DFT results

La8Te (P-62m) | GGA-PBEsol | unit cell volume (9 atoms) 304.2 Å³ | volume per atom 33.80 Å³
Ga3AlBP5 (Imm2) | PET-MAD-S 1.6 (machine-learned potential) | unit cell volume (Z = 2) 368.3 Å³